Calculated properties

formula; symmetry; system; functional; result
Cd3MnS2Se2; R-3m, rhombohedral; -; MACE-MPA-0 (machine-learned potential); "elastic stiffness coefficient c44 25.67 GPa; Voigt-Reuss-Hill Poisson ratio ν_VRH 0.323; longitudinal sound speed in the polycrystalline material 4.153 km s⁻¹; transverse elastic wave velocity in the polycrystal 2.122 km s⁻¹; θ_D^el 254.6 K"
LaSc2NO2; P-3m1, trigonal; -; MACE-MPA-0 (machine-learned potential); "elastic stiffness coefficient c44 99.51 GPa; Voigt-Reuss-Hill Poisson ratio ν_VRH 0.245; longitudinal sound speed in the polycrystalline material 7.285 km s⁻¹; transverse elastic wave velocity in the polycrystal 4.232 km s⁻¹; θ_D^el 592.8 K"
YCuZnAl2; I4mm, tetragonal; -; PET-OMat-S (machine-learned potential); "elastic stiffness coefficient c44 53.73 GPa; Voigt-Reuss-Hill Poisson ratio ν_VRH 0.297; longitudinal sound speed in the polycrystalline material 5.174 km s⁻¹; transverse elastic wave velocity in the polycrystal 2.779 km s⁻¹; θ_D^el 352.7 K"
Fe3CoPt4; P4/mmm; -; SevenNet-l3i5 (machine-learned potential); "elastic stiffness coefficient c44 90.45 GPa; Voigt-Reuss-Hill Poisson ratio ν_VRH 0.355; longitudinal sound speed in the polycrystalline material 4.716 km s⁻¹; transverse elastic wave velocity in the polycrystal 2.237 km s⁻¹; θ_D^el 312.6 K"
HfCoCuSi2; I-4m2, tetragonal; -; MACE-MPA-0 (machine-learned potential); "elastic stiffness coefficient c44 86.94 GPa; Voigt-Reuss-Hill Poisson ratio ν_VRH 0.296; longitudinal sound speed in the polycrystalline material 5.537 km s⁻¹; transverse elastic wave velocity in the polycrystal 2.982 km s⁻¹; θ_D^el 413.7 K"
CuSb2PtO6; R3; -; MACE-MPA-0 (machine-learned potential); "elastic stiffness coefficient c44 9.76 GPa; Voigt-Reuss-Hill Poisson ratio ν_VRH 0.349; longitudinal sound speed in the polycrystalline material 2.797 km s⁻¹; transverse elastic wave velocity in the polycrystal 1.345 km s⁻¹; θ_D^el 186.0 K"
Ta2VCr; P4/mmm, tetragonal; -; MACE-MPA-0 (machine-learned potential); "elastic stiffness coefficient c44 54.22 GPa; energy relative to the composition-weighted average of V3Cr and Ta3Cr in their P4/mmm forms 3.979 meV per atom; Voigt-Reuss-Hill Poisson ratio ν_VRH 0.348; longitudinal sound speed in the polycrystalline material 4.908 km s⁻¹; transverse elastic wave velocity in the polycrystal 2.367 km s⁻¹; θ_D^el 318.6 K"
MoWAg2CuAl3; P4mm, tetragonal; 1/1 superlattice; PET-MAD-S 1.6 (machine-learned potential); "elastic stiffness coefficient c44 40.13 GPa; highest zone-center phonon frequency of the computed cell 383.0 cm^-1; Voigt-Reuss-Hill Poisson ratio ν_VRH 0.343; longitudinal sound speed in the polycrystalline material 5.055 km s⁻¹; transverse elastic wave velocity in the polycrystal 2.471 km s⁻¹; θ_D^el 333.6 K"
SnSi5C6; P31m, trigonal; -; PET-MAD-S 1.6 (machine-learned potential); "elastic stiffness coefficient c44 132.5 GPa; Voigt-Reuss-Hill Poisson ratio ν_VRH 0.186; empirical Vickers hardness estimate 23.83 GPa; longitudinal sound speed in the polycrystalline material 9.998 km s⁻¹; transverse elastic wave velocity in the polycrystal 6.212 km s⁻¹; θ_D^el 911.0 K"
Ba3HfSn2O9; P-3m1, trigonal; -; PET-MAD-S 1.6 (machine-learned potential); "elastic stiffness coefficient c44 107.5 GPa; Voigt-Reuss-Hill Poisson ratio ν_VRH 0.229; longitudinal sound speed in the polycrystalline material 6.262 km s⁻¹; transverse elastic wave velocity in the polycrystal 3.711 km s⁻¹; θ_D^el 504.7 K"
La2Ag3NiAl2; P3m1, trigonal; -; PET-OMat-S (machine-learned potential); "elastic stiffness coefficient c44 24.11 GPa; Voigt-Reuss-Hill Poisson ratio ν_VRH 0.333; longitudinal sound speed in the polycrystalline material 3.954 km s⁻¹; transverse elastic wave velocity in the polycrystal 1.981 km s⁻¹; θ_D^el 235.9 K"
MoPt; P4/mmm, tetragonal; -; PET-OMAD-S (machine-learned potential); "elastic stiffness coefficient c44 182.5 GPa; Voigt-Reuss-Hill Poisson ratio ν_VRH 0.269; longitudinal sound speed in the polycrystalline material 5.496 km s⁻¹; transverse elastic wave velocity in the polycrystal 3.090 km s⁻¹; θ_D^el 416.4 K"
Mg2CdHgTe4; I-4; -; r2SCAN; "elastic stiffness coefficient c44 19.37 GPa; Voigt-Reuss-Hill Poisson ratio ν_VRH 0.342; longitudinal sound speed in the polycrystalline material 3.304 km s⁻¹; transverse elastic wave velocity in the polycrystal 1.618 km s⁻¹; θ_D^el 166.2 K"
LiAgPb2Br6; R3, rhombohedral; -; MACE-MPA-0 (machine-learned potential); "elastic stiffness coefficient c44 5.65 GPa; Voigt-Reuss-Hill Poisson ratio ν_VRH 0.381; longitudinal sound speed in the polycrystalline material 2.311 km s⁻¹; transverse elastic wave velocity in the polycrystal 1.014 km s⁻¹; θ_D^el 107.4 K"
MgCuN; P42/mmc, tetragonal; -; PBEsol; "elastic stiffness coefficient c44 37.16 GPa; Voigt-Reuss-Hill Poisson ratio ν_VRH 0.291; longitudinal sound speed in the polycrystalline material 6.634 km s⁻¹; transverse elastic wave velocity in the polycrystal 3.599 km s⁻¹; θ_D^el 519.2 K"
LaPd4Ag2; I4/mmm; -; PET-OMAD-S (machine-learned potential); "elastic stiffness coefficient c44 30.65 GPa; Voigt-Reuss-Hill Poisson ratio ν_VRH 0.378; longitudinal sound speed in the polycrystalline material 3.960 km s⁻¹; transverse elastic wave velocity in the polycrystal 1.757 km s⁻¹; θ_D^el 226.0 K"
YRhF6; R-3, rhombohedral; -; SevenNet-0 (machine-learned potential); "elastic stiffness coefficient c44 30.28 GPa; Voigt-Reuss-Hill Poisson ratio ν_VRH 0.178; longitudinal sound speed in the polycrystalline material 3.424 km s⁻¹; transverse elastic wave velocity in the polycrystal 2.144 km s⁻¹; θ_D^el 281.4 K"